NaYMn2O6 (space group P-6m2) | DFT-PBE | cell volume V (Z = 1): 113.5 Å³
NaLiCu2O4 (space group P-1) | SevenNet-l3i5 (machine-learned potential) | volume of the conventional unit cell: 87.64 Å³ | number of atoms in the cell: 8
CsZnTlF4 (space group I4mm) | DFT (r2SCAN) | conventional cell volume: 255.3 Å³ | number of formula units Z: 2
YPdSi (space group P63/mmc) | PET-OMat-S (machine-learned potential) | unit cell volume: 118.8 Å³ | number of formula units Z: 2
LaAl2B2 (space group P-3m1) | vdW-DF-cx | volume of the unit cell: 81.41 Å³ | number of formula units Z: 1
InBSb2 (space group P-4m2) | r2SCAN+D3(BJ) | volume of the unit cell (Z = 1): 102.3 Å³ | volume per atom: 25.59 Å³
Ge2Se3 (space group R-3m) | r2SCAN+rVV10 | volume of the unit cell (hexagonal axes, Z = 3): 331.9 Å³
K4MgTe3O12 (space group R-3m) | DFT (r2SCAN) | conventional cell volume (hexagonal axes, Z = 3): 865.8 Å³
WC (space group P63/mmc) | DFT (r2SCAN) | cell volume: 84.17 Å³ | number of formula units Z: 4 | volume per atom: 10.52 Å³
Ag2ZnMnO4 (space group P2/m) | DFT (r2SCAN) | volume of the unit cell (Z = 1): 95.84 Å³
BaMn2Ge2 (space group I4/mmm) | DFT (r2SCAN) | unit-cell volume (Z = 2): 219.4 Å³
Li2ZnSnSe4 (space group I-4) | PET-MAD-S 1.6 (machine-learned potential) | volume of the unit cell: 397.0 Å³ | number of formula units Z: 2